Calculations on MnPb8O (R-3m, No. 166) with a learned potential, which relaxed it where DFT didn't yield a volume after relaxation with a machine-learning potential only of 26.58 Å3/atom, a ΔE_f (MLIP-only relaxation) of -0.359 eV atom⁻¹ and an energy above hull (E_hull) from relaxation with only a machine learning interatomic potential of 49 meV atom⁻¹.